Q: What does r2SCAN+rVV10 give for monoclinic C8H10Br2MnN4O2 [C2/c, no. 15]?
A: The constant-volume heat capacity at 50 K is 84 J/(mol K), the constant-volume heat capacity at 100 K is 159 J/(mol K), the constant-volume heat capacity at 200 K is 246 J/(mol K), the constant-volume heat capacity at 298 K is 310 J/(mol K), the constant-volume heat capacity at 600 K is 451 J/(mol K) and the constant-volume heat capacity at 1000 K is 540 J/(mol K).

Q: What does r²SCAN give for orthorhombic NpCuKS3 [Cmcm, no. 63]?
A: The constant-volume heat capacity at 50 K is 45.6 J/(mol K), the constant-volume heat capacity at 100 K is 91.8 J/(mol K), the constant-volume heat capacity at 200 K is 129.0 J/(mol K), the constant-volume heat capacity at 298 K is 139.8 J/(mol K), the constant-volume heat capacity at 600 K is 147.0 J/(mol K) and the constant-volume heat capacity at 1000 K is 148.8 J/(mol K).

Q: What does r²SCAN give for trigonal NiNaIO6 [P312, no. 149]?
A: The constant-volume heat capacity at 50 K is 19.8 J/(mol K), the constant-volume heat capacity at 100 K is 56.7 J/(mol K), the constant-volume heat capacity at 200 K is 119.7 J/(mol K), the constant-volume heat capacity at 298 K is 159.3 J/(mol K), the constant-volume heat capacity at 600 K is 203.4 J/(mol K) and the constant-volume heat capacity at 1000 K is 216.9 J/(mol K).